{"compound": "MnNi2Ag3", "space_group": "Fd-3m, #227", "system": "elements: metals", "method": "r2SCAN", "lowest E_f (antisite pair) [eV]": 0.42}
{"compound": "TiNi3-type ThPd3", "space_group": "P63/mmc", "method": "r2SCAN", "bare Drude plasma energy [eV]": 3.11, "lowest bulk plasmon energy [eV]": 10.95, "opaque-surface solar absorptance α_sol [%]": 54, "luminous transmittance of a 10 nm thick film [%]": 22, "spectral extent of optical hyperbolicity [eV]": 0.00, "mean imaginary part of the interband dielectric function from 800 to 2500 nm": 12}
{"compound": "BaAl4As2O12", "space_group": "I4/m", "system": "at 600 K", "method": "r2SCAN", "phononic part of the thermal conductivity for heat flow along the crystallographic a axis [W/m·K]": 5.2, "κ_ph ∥ b [W/m·K]": 5.2, "c-axis phonon thermal conductivity k_ph [W/m·K]": 7.3}
{"compound": "C12H14O2S", "space_group": "P-1, #2", "method": "r²SCAN+rVV10 shifted to the HSE06 gap", "E_onset (direct absorption, α = 1/μm) [eV]": 4.50, "calculated energy difference ΔE (absorption onset minus band gap) [eV]": 0.09, "E_onset (direct absorption, α = 10/μm) [eV]": 4.50, "direct-transition absorption coefficient α(589 nm) [per μm]": 0.00, "theoretical maximum power conversion efficiency of a 0.5 μm thick solar cell from direct absorption [%]": 0.0}
{"compound": "Cmcm CrB(010) on I41/amd MoB(001)", "method": "r²SCAN+rVV10", "work of separation [J/m2]": 4.97, "shortest interatomic distance across the interface [angstrom]": 1.85, "junction contact potential [eV]": -0.482}
{"compound": "FeZn", "space_group": "Pmma, #51", "method": "r2SCAN", "magnetic moment per atom [μB per atom]": 0.00}
{"compound": "Zr3Ni2", "space_group": "Immm", "method": "r2SCAN", "L*": 81, "a* (CIELAB colour)": 1, "CIELAB b*": 5, "CIELAB chroma C*": 5}
{"compound": "YFeF6", "space_group": "Fm-3m, #225", "system": "(001) surface plane, 8.2 Å film", "method": "LDA+U", "magnetic moment per atom [μB per atom]": 0.62}
{"compound": "CrOBr", "space_group": "Pmmn, #59", "method": "r²SCAN+U+rVV10", "in-plane hole effective mass m*_h,∥ [mₑ]": 0.88, "DOS effective mass m*_DOS (holes) [mₑ]": 0.92, "hole effective density of states (Nv) at 300 K [per cm³]": 2.2e+19, "energy separation to the next valence band of the same spin [eV]": 0.39, "energy separation between the spin-up and spin-down valence-band maxima [eV]": 0.96}
{"compound": "Sc7Ge2Te2", "space_group": "Imm2, #44", "system": "(010) surface plane, ScTe2-terminated, with Sc beneath", "method": "r2SCAN", "E_vac − E_F [eV]": 4.01}
{"compound": "Nb2WReSe8", "space_group": "Pmm2, #25", "method": "r²SCAN+rVV10", "a [angstrom]": 3.411, "b-axis lattice constant [angstrom]": 12.79, "cell length c [angstrom]": 5.842, "density ρ [g/cm³]": 7.736, "average nearest-neighbor distance ⟨d_NN⟩ [angstrom]": 2.553}
{"compound": "LiCeO2", "space_group": "P2_1/c, #14", "method": "r²SCAN+U", "convex hull distance ΔE_hull [meV atom⁻¹]": 12, "density ρ [g/cm³]": 5.85}